K$_{3}$OBr (C2/m) | vdW-DF-cx | density 2.40 g/cm³ | energy above competing phases 43 meV/atom
EuOI (P4/nmm) | r2SCAN+rVV10 | density 6.67 g/cm³ | energy above competing phases -86 meV/atom | cohesive energy 4.77 eV/atom | states at Fermi level 0.69 per eV per atom
BeGaReO$_{6}$ (P2$_{1}$) | r2SCAN+rVV10 | density 5.04 g/cm³ | cohesive energy 5.61 eV/atom
MnPtF6 (C2/m) | DFT (r2SCAN) | density 2.97 g/cm³ | energy above competing phases 97 meV/atom | cohesive energy 3.78 eV/atom; vs measured: MnPtF6 (LiSbF6 type, R-3): density 5.64 g/cm³ (powder)
Sc$_{3}$PbS$_{4}$ (Pm$\bar{3}$m) | DFT (PBEsol) | density 5.041 g/cm³ | mean distance to the nearest neighbour 2.685 Å | lattice constant a 5.371 Å | mean distance from Sc to its 6 nearest neighbours 2.685 Å | mean distance from Pb to its 6 nearest neighbours 2.685 Å
rock-salt TiN (Fm-3m) | DFT (PBEsol) | density 5.532 g/cm³ | mean distance to the nearest neighbour 2.102 Å | lattice constant a 4.204 Å | mean distance from Ti to its 6 nearest neighbours 2.102 Å; vs measured: density 5.4 g/cm³ (cubic, 293 K), a = 4.24 Å
SrCaHf$_{2}$O$_{6}$ (Pmn2$_{1}$) | DFT (r2SCAN) | density 7.31 g/cm³ | energy above competing phases 9 meV/atom | cohesive energy 7.01 eV/atom
UO$_{2}$(OH)$_{2}$·H$_{2}$O (P2$_{1}$/m) | r2SCAN+rVV10 | density 4.77 g/cm³ | energy above competing phases 35 meV/atom | cohesive energy 4.87 eV/atom; vs measured: UO3(H2O)2 (schoepite): density 4.83 g/cm³
Rb2SnTe5 (I4/mcm) | r2SCAN+rVV10 | density 5.27 g/cm³ | energy above competing phases -25 meV/atom | cohesive energy 2.87 eV/atom; vs measured: Rb2SnTe5 (tetragonal): density 5.31 g/cm³ (X-ray density)
ScMnH$_{8}$ (P$\bar{4}$2m) | DFT (r2SCAN) | density 2.77 g/cm³ | cohesive energy 2.51 eV/atom | states at Fermi level 0.103 per eV per atom
Co$_{3}$OsAl$_{4}$ (Im$\bar{3}$m) | DFT (PBEsol) | density 8.253 g/cm³ | mean distance to the nearest neighbour 2.494 Å | lattice constant a 5.760 Å | mean distance from Os to its 8 nearest neighbours 2.494 Å | mean distance from Co to its 8 nearest neighbours 2.494 Å
chalcopyrite CuGaTe2 (I-42d) | DFT (r2SCAN) | density 5.90 g/cm³ | energy above competing phases -36 meV/atom | cohesive energy 3.16 eV/atom; vs measured: density 5.99 g/cm³ (chalcopyrite), cohesive energy 3.239 eV per atom (heat of atomization)
LaThPSe$_{3}$ (Pc) | r2SCAN+rVV10 | density 7.12 g/cm³ | cohesive energy 5.54 eV/atom | states at Fermi level 0.055 per eV per atom
RaAu (Pm$\bar{3}$m) | DFT (PBEsol) | density 10.84 g/cm³ | states at Fermi level 0.88 per eV per atom
NaAuSb (P6$_{3}$mc) | DFT (r2SCAN) | density 8.28 g/cm³ | cohesive energy 2.71 eV/atom | states at Fermi level 0.64 per eV per atom
KCuFe$_{2}$O$_{4}$ (P2$_{1}$) | DFT (r2SCAN) | density 3.74 g/cm³ | energy above competing phases 53 meV/atom | cohesive energy 4.65 eV/atom
Na3Pb3Bi2 (I4122), no spin | DFT (r2SCAN) | density 7.86 g/cm³ | cohesive energy 2.28 eV/atom | states at Fermi level 0.407 per eV per atom
ZrNi$_{4}$Si$_{2}$ (P4$_{2}$/mnm) | DFT (r2SCAN) | density 7.27 g/cm³ | energy above competing phases 45 meV/atom | cohesive energy 5.47 eV/atom | states at Fermi level 0.70 per eV per atom
TaIrSb (F$\bar{4}$3m) | DFT (PBE) | density 13.43 g/cm³ | energy above competing phases 259 meV/atom | cohesive energy 6.24 eV/atom | states at Fermi level 1.69 per eV per atom
Y2Co3Si5 (C2/c) | DFT (r2SCAN) | density 5.62 g/cm³ | energy above competing phases -11 meV/atom | cohesive energy 5.29 eV/atom | states at Fermi level 0.33 per eV per atom
CrMo$_{3}$F$_{12}$ (R$\bar{3}$) | DFT (PBE) | density 3.96 g/cm³ | energy above competing phases 8 meV/atom | cohesive energy 4.64 eV/atom
MgNiGe (P4/nmm) | r2SCAN+rVV10 | density 5.59 g/cm³ | energy above competing phases 30 meV/atom | cohesive energy 3.93 eV/atom | states at Fermi level 0.56 per eV per atom
Co$_{7}$O$_{12}$ (R3) | r2SCAN+rVV10 | density 6.13 g/cm³ | energy above competing phases 70 meV/atom | cohesive energy 4.86 eV/atom
Sc$_{2}$O$_{2}$Se (P$\bar{3}$m1) | DFT (r2SCAN) | density 4.66 g/cm³ | energy above competing phases 11 meV/atom | cohesive energy 6.47 eV/atom
Sr$_{2}$AuIn$_{7}$ (P4mm) | DFT (r2SCAN) | density 7.08 g/cm³ | energy above competing phases -4 meV/atom | cohesive energy 2.87 eV/atom | states at Fermi level 0.24 per eV per atom
Nd$_{2}$GeS (I4$_{1}$/amd) | r2SCAN+rVV10 | density 6.31 g/cm³ | energy above competing phases -15 meV/atom | states at Fermi level 0.19 per eV per atom
SmCo₂Si₂ (I4/mmm) | DFT (r2SCAN) | density 7.23 g/cm³ | energy above competing phases -85 meV/atom | states at Fermi level 0.47 per eV per atom
CuTaS$_{2}$ (R3m) | DFT (r2SCAN) | density 7.90 g/cm³ | energy above competing phases 57 meV/atom | cohesive energy 5.34 eV/atom | states at Fermi level 0.02 per eV per atom
ZnNiF$_{6}$ (R$\bar{3}$) | DFT (r2SCAN) | density 4.47 g/cm³ | energy above competing phases -99 meV/atom | cohesive energy 3.48 eV/atom
monoclinic Na3YCl6 (P21/c) | r2SCAN+rVV10 | density 2.53 g/cm³ | energy above competing phases 5 meV/atom | cohesive energy 3.93 eV/atom
Ba$_{3}$Ge$_{4}$ (Immm) | DFT (r2SCAN) | density 5.43 g/cm³ | energy above competing phases 46 meV/atom | cohesive energy 3.73 eV/atom | states at Fermi level 0.54 per eV per atom
UB (C2/m) | DFT (r2SCAN) | density 15.63 g/cm³ | cohesive energy 6.21 eV/atom | states at Fermi level 1.094 per eV per atom